C13H11ClO4 (P-1, No. 2)
functional: r2SCAN+rVV10
energy above the hull (EAH): 222 meV per atom
energy of cohesion: 5.08 eV atom⁻¹
density: 1.58 g/cc

ordered Ga1.75Al0.25O3 (P-1, No. 2)
functional: r2SCAN
energy above the hull (EAH): 2 meV per atom
energy of cohesion: 5.12 eV atom⁻¹
density: 5.68 g/cc

C20H17O2P (Cc, No. 9)
functional: r2SCAN+rVV10
energy above the hull (EAH): 180 meV per atom
energy of cohesion: 5.19 eV atom⁻¹
density: 1.36 g/cc

CoLu2BaO5 (Pnma, No. 62)
functional: r2SCAN+U
energy above the hull (EAH): 1 meV per atom
density: 8.72 g/cc

Ga2CdBr2Cl6 (P-3, No. 147)
functional: r2SCAN+rVV10
energy above the hull (EAH): 36 meV per atom
energy of cohesion: 2.92 eV atom⁻¹
density: 3.25 g/cc

ordered Cd0.75Zn0.25O (Cmmm, No. 65)
functional: r2SCAN
energy above the hull (EAH): 71 meV per atom
energy of cohesion: 3.29 eV atom⁻¹
density: 7.90 g/cc

HoNaS2 (R-3m, No. 166)
functional: r2SCAN
remark: 4f levels left out
energy above the hull (EAH): 0.0 meV per atom
density: 4.69 g/cc

Re4Si7 (Cm)
functional: r2SCAN
energy above the hull (EAH): 71 meV per atom
energy of cohesion: 6.06 eV atom⁻¹
density: 10.38 g/cc
ΔEf with SOC: -0.315 eV atom⁻¹

UGeO4 (I41/a)
functional: r2SCAN+U
energy above the hull (EAH): 9 meV per atom
density: 8.47 g/cc

AcSbOS2 (P4/nmm)
functional: r2SCAN+rVV10
energy above the hull (EAH): 16 meV per atom
energy of cohesion: 5.01 eV atom⁻¹
density: 6.20 g/cc
ΔEf with SOC: -1.879 eV atom⁻¹

CrNaP2Se6 (C2, No. 5)
functional: r2SCAN+rVV10
energy above the hull (EAH): 0.0 meV per atom
energy of cohesion: 3.37 eV atom⁻¹
density: 4.24 g/cc

UBi2Cs2S6 (C2/m, No. 12)
functional: r2SCAN+rVV10
energy above the hull (EAH): 0.0 meV per atom
energy of cohesion: 4.01 eV atom⁻¹
density: 5.23 g/cc
ΔEf with SOC: -1.119 eV atom⁻¹

C34H44 (P-1, No. 2)
functional: r2SCAN+rVV10
energy above the hull (EAH): 78 meV per atom
energy of cohesion: 4.78 eV atom⁻¹
density: 1.19 g/cc

CoCaBaO4 (P21/m, No. 11)
functional: r2SCAN+U
energy above the hull (EAH): 99 meV per atom
density: 4.48 g/cc

Er2P3N7 (P-421m, No. 113)
functional: r2SCAN
remark: 4f levels left out
energy above the hull (EAH): 0.0 meV per atom
density: 6.54 g/cc

Hf3SiO8 (I-42m)
functional: r2SCAN
energy above the hull (EAH): 58 meV per atom
energy of cohesion: 7.44 eV atom⁻¹
density: 9.07 g/cc
ΔEf with SOC: -3.565 eV atom⁻¹

CeLiClF4 (C2/m, No. 12)
functional: r2SCAN
energy above the hull (EAH): 6 meV per atom
energy of cohesion: 4.93 eV atom⁻¹
density: 3.57 g/cc

PdLi2TeO6 (R3, No. 146)
functional: r2SCAN
energy above the hull (EAH): 0.0 meV per atom
energy of cohesion: 4.00 eV atom⁻¹
density: 5.28 g/cc
ΔEf with SOC: -1.337 eV atom⁻¹

C18H14MnN8O4 (P-1, No. 2)
functional: r2SCAN+rVV10
energy above the hull (EAH): 344 meV per atom
energy of cohesion: 5.07 eV atom⁻¹
density: 1.48 g/cc

cubic BiLi3
functional: r2SCAN
energy above the hull (EAH): 7 meV per atom
energy of cohesion: 2.38 eV atom⁻¹
density: 5.07 g/cc
ΔEf with SOC: -0.600 eV atom⁻¹
measured: density = 5.06 g/cm³ (Fm-3m), formation enthalpy = -224 kJ/mol, or -0.581 eV/atom (BiF3 type (D0_3), 298 K)

MnBaS2 (Cmcm, No. 63)
functional: r2SCAN+rVV10
energy above the hull (EAH): 0.0 meV per atom
energy of cohesion: 4.78 eV atom⁻¹
density: 4.27 g/cc
measured: MnBaS2 (SrZnO2 type, Pnma): density = 4.11 g/cm³ (pycnometry)

Pd3NiK4O8 (C2/m, No. 12)
functional: r2SCAN+U
energy above the hull (EAH): 78 meV per atom
density: 5.19 g/cc

RbK2Ag3P2 (R-3m)
functional: r2SCAN+rVV10
energy above the hull (EAH): 0.0 meV per atom
energy of cohesion: 2.81 eV atom⁻¹
density: 4.35 g/cc

TiCuAgTe3 (C2/m, No. 12)
functional: r2SCAN+rVV10
energy above the hull (EAH): 37 meV per atom
energy of cohesion: 3.72 eV atom⁻¹
density: 6.79 g/cc
ΔEf with SOC: -0.426 eV atom⁻¹

MoK2Br4Cl2 (C2/m, No. 12)
functional: r2SCAN+U+rVV10
energy above the hull (EAH): 15 meV per atom
density: 3.59 g/cc

AuSBr (P21/c, No. 14)
functional: r2SCAN+rVV10
energy above the hull (EAH): 18 meV per atom
energy of cohesion: 2.91 eV atom⁻¹
density: 6.92 g/cc
ΔEf with SOC: -0.127 eV atom⁻¹

AlCaNaCl6 (P312, No. 149)
functional: r2SCAN+rVV10
energy above the hull (EAH): 45 meV per atom
energy of cohesion: 3.88 eV atom⁻¹
density: 2.29 g/cc

As4S4 (C2/c, No. 15)
functional: r2SCAN+rVV10
energy above the hull (EAH): 0.0 meV per atom
energy of cohesion: 3.23 eV atom⁻¹
density: 3.54 g/cc
measured: As4S4 (realgar, P21/c): density = 3.6 g/cm³ (specific gravity of mineral)

CuAsO4 (I-4, No. 82)
functional: r2SCAN
energy above the hull (EAH): 124 meV per atom
energy of cohesion: 3.92 eV atom⁻¹
density: 4.40 g/cc

PdCaO3 (R-3, No. 148)
functional: r2SCAN
energy above the hull (EAH): 70 meV per atom
energy of cohesion: 4.56 eV atom⁻¹
density: 5.15 g/cc

GaMnCuO4 (P4122, No. 91)
functional: r2SCAN+U
energy above the hull (EAH): 41 meV per atom
density: 5.81 g/cc

CsCaErBr6 (P312)
functional: r2SCAN+rVV10
remark: 4f levels left out
energy above the hull (EAH): 30 meV per atom
density: 3.77 g/cc